DFT results

compound & space group & case & measured & theory & result \\
\hline
zavaritskite (BiOF) & P4/nmm & - & refractive index 2.213 (zavaritskite, at 589 nm, in the basal plane), refractive index 2.213 (zavaritskite, at 589 nm) & r2SCAN shifted to the HSE06 gap & refractive index at 589 nm (E ⊥ c) 2.22; refractive index n in the crystallographic c direction at λ = 589 nm 2.11 \\
potassium copper chloride (KCu$_2$Cl$_4$) & Fddd, orthorhombic & - & - & r2SCAN+rVV10 & formation enthalpy -1.14 eV atom⁻¹ \\
calcium iridium germanide (Ca$_2$Ir$_3$Ge$_5$) & Ibam, orthorhombic & - & - & r2SCAN meta-GGA & Fermi-level density of states 0.34 per eV per atom \\
IrIn6Bi2 & Amm2 & - & - & r2SCAN+rVV10 & minimum Ir–In interatomic distance 2.76 Å; minimum In–Bi interatomic distance 3.02 Å \\
intermetallic Ta$_2$Pd$_3$RhAl$_2$ & I4mm, tetragonal & - & - & PET-OMAD-S (machine-learned potential) & bulk modulus B 192 GPa \\
sodium copper selenide (NaCuSe) & Cmcm, orthorhombic & - & - & DFT-LDA & calculated bandgap energy 1.35 eV \\
intermetallic LaPtGa$_2$Al & Imm2, orthorhombic & (001) face, top layer Pt, then GaAl & - & r2SCAN meta-GGA & work function 4.80 eV \\
hafnium titanium niobium nitride (HfTiNbN$_3$) & P3m1, trigonal & - & - & r2SCAN-L & N(E) within ~0.2 eV of E$_F$ 0.393 states/eV per atom \\
rubidium lead chloride (RbPb$_2$Cl$_5$) & P2$_1$/c, monoclinic & - & - & revPBE & formation enthalpy -1.38 eV atom⁻¹ \\
indium gallium antimonide (InGa$_7$Sb$_8$) & F-43m, cubic & - & - & r2SCAN+rVV10 & shear modulus G 32.5 GPa; Young's modulus (Y) 81.2 GPa; transverse contraction ratio 0.25; density ρ 5.61 g/cc; K 54.1 GPa; universal anisotropy index A^U 0.44 \\
manganese iron aluminum boride (Mn$_2$Fe$_2$AlB$_4$) & Immm, orthorhombic & - & - & DFT (PBEsol) & shear modulus G 153 GPa; Young's modulus (Y) 381 GPa \\
Na$_2$CrTi$_3$(PO$_4$)$_6$ & P1, triclinic & - & - & r2SCAN+U & formation enthalpy -2.71 eV atom⁻¹ \\
Tl3ThNp2Te6 & C2/m & - & - & r2SCAN+rVV10 & occupied Te 5p band centre relative to E$_F$ -3.58 eV \\
Y$_2$VO$_4$(AsO$_4$) & I-4m2, tetragonal & - & - & r2SCAN meta-GGA & largest longitudinal component of the piezoelectric stress tensor in any direction 0.07 C m⁻²; effective d$_{33}$ along the optimum direction 0.8 pC/N; highest piezoelectric d constant for shear deformation 2.6 pC/N; magnitude of the hydrostatic piezoelectric coefficient d$_h$ 0.0 pC/N; maximum longitudinal piezoelectric voltage coefficient g$_{33}$* 8.8 mV m/N; largest squared electromechanical coupling coefficient for thickness vibration 0.0 % \\
silver hafnium telluride (Ag$_4$HfTe$_4$) & I-42m, tetragonal & - & - & r2SCAN meta-GGA & largest principal value of the r2SCAN BTE lattice thermal conductivity tensor at 300 K 0.90 W/m·K \\
Ca5Ag4Zn & P4/mmm & (100) surface, ending in 3 Ag (out of Ag4Zn) over 5 Ca & - & r2SCAN meta-GGA & work function 3.62 eV \\